Calculated properties

r2SCAN gives GaOsO₄ (I4₁md) an electric field gradient Vzz at Ga of 3.05 ×10²¹ V/m², a Ga-site field-gradient asymmetry parameter of 0.83, a magnitude of e²qQ/h at the Ga site of 12.6 MHz and a highest ν_NQR(Ga) of 7.00 MHz.
r2SCAN gives Ca₃CuIn₃Sn₂ (P6̄2m) an electric field gradient Vzz at Sn of -22.6 ×10²¹ V/m² and a Sn-site field-gradient asymmetry parameter of 0.00.
r2SCAN gives YBO₃ (yttrium borate) (Pnma) an electric field gradient Vzz at Y of 9.89 ×10²¹ V/m², an Y-site field-gradient asymmetry parameter of 0.27, an electric field gradient Vzz at B of 2.78 ×10²¹ V/m², a B-site field-gradient asymmetry parameter of 0.06, a magnitude of e²qQ/h at the B site of 2.73 MHz and a highest ν_NQR(B) of 1.37 MHz.
r2SCAN+U predicts that TaV(PO₄)₃ (R3c) has an electric field gradient Vzz at Ta of 7.43 ×10²¹ V/m², a Ta-site field-gradient asymmetry parameter of 0.00, a magnitude of e²qQ/h at the Ta site of 570 MHz, a highest ν_NQR(Ta) of 122 MHz, an electric field gradient Vzz at V of -11.1 ×10²¹ V/m² and a V-site field-gradient asymmetry parameter of 0.00.
r2SCAN gives PdAu₆In (Amm2) an electric field gradient Vzz at Pd of 4.20 ×10²¹ V/m², a magnitude of e²qQ/h at the Pd site of 67.1 MHz, a highest ν_NQR(Pd) of 20.1 MHz, an electric field gradient Vzz at In of -4.02 ×10²¹ V/m² and an In-site field-gradient asymmetry parameter of 0.24.
r2SCAN predicts that Zr₂FeGa₃ (P6₃/mmc) has an electric field gradient Vzz at Ga of -7.57 ×10²¹ V/m², a Ga-site field-gradient asymmetry parameter of 0.48, a magnitude of e²qQ/h at the Ga site of 31.3 MHz and a highest ν_NQR(Ga) of 16.2 MHz.
r2SCAN gives LaRuP₂ (P2₁/m) an electric field gradient Vzz at La of -9.64 ×10²¹ V/m², a La-site field-gradient asymmetry parameter of 0.60, a magnitude of e²qQ/h at the La site of 48.0 MHz, a highest ν_NQR(La) of 9.90 MHz, an electric field gradient Vzz at Ru of 4.45 ×10²¹ V/m² and a Ru-site field-gradient asymmetry parameter of 0.07.
r2SCAN predicts that LaAu₅S₄ (P1̄) has an electric field gradient Vzz at La of -11.9 ×10²¹ V/m², a La-site field-gradient asymmetry parameter of 0.86, a magnitude of e²qQ/h at the La site of 59.1 MHz and a highest ν_NQR(La) of 11.6 MHz.